Computed values

m-HfO2, Al_Hf-Li_i associate | DFT-HSE06 (remark: some electrons of Al_Hf–Li_i(-1) may be the host's own; some electrons of Li_i(-1) may be the host's own) | E_bind (isolated defects minus complex) for Fermi energy at the conduction band edge 0.65 eV
monoclinic ZrO2 in P21/c, Hf on Zr's site next to a vacancy of Zr | PBE0 (remark: Hf_Zr–v_Zr can rearrange into a lower defect; v_Zr can rearrange into a lower defect) | E_bind (isolated defects minus complex) for (Hf_Zr-Vac_Zr)[4-] formed from Hf_Zr[0] + Vac_Zr[4-] 0.08 eV
Si, S_Si-Vac_Si associate | DFT-HSE06 (remark: the host may rearrange around v_Si(-2)) | E_bind (isolated defects minus complex) for Fermi energy at the conduction band edge 2.43 eV